First-principles data

Calculations on hexagonal RbY3Te4 [P6_3/mmc] with PBEsol yield a modulus of rigidity (G) of 18 GPa and a modulus of elasticity in tension of 48 GPa. With PBEsol+DMFT, we obtain for a Cr substitutional on B in cubic boron arsenide [F-43m] (1 of 27 replaced) a maximum long-time d-shell magnetic moment in the paramagnetic phase of 3.256 μ_B and a largest instantaneous d-shell magnetic moment of 3.518 μ_B. With HSE06, we obtain for monoclinic Na2MgZrSe4 [P2/m] (under biaxial strain of +0.5% in the (010) plane) a calculated smallest direct gap of 1.482 eV. With r²SCAN, we obtain for the Mössbauer signal from 151Eu nuclei in orthorhombic Eu4Ge4O11 [Cmm2] a site-averaged isomer shift δ_IS (rel. to EuF3) of -9.5 mm/s.